Task: estimate the r2SCAN+rVV10 result for Sr3Ni2Cu2Sb4 (P-3m1).
Answer: electric field gradient (EFG) V_zz at nickel nuclei 2.54 ×10²¹ V/m², nickel electric field gradient (EFG) asymmetry parameter 0.00, Ni quadrupolar coupling constant C_Q (absolute value) 9.93 MHz, highest NQR transition frequency for Ni 4.97 MHz, electric field gradient (EFG) V_zz at copper nuclei 8.29 ×10²¹ V/m² and copper electric field gradient (EFG) asymmetry parameter 0.00